First-principles data

Crystal & Symmetry & Case & Functional & Cell volume per atom [Å³/atom] \\
\hline
tetragonal Ni$_3$IrZr$_2$Si$_4$ & P-4m2, No. 115 & (001) in-plane biaxial strain of +0.5% & PET-OMat-S (machine-learned potential) & 14.2 \\
MnFeAl2 & P4/mmm & +1% biaxial strain in the (100) plane & HSE06 & 13.7 \\
tetragonal Sn$_3$NiBa & I4mm, No. 107 & - & PBEsol & 24.8 \\
rhombohedral AlIn$_3$N$_4$ & R3m, No. 160 & - & LDA & 14.0 \\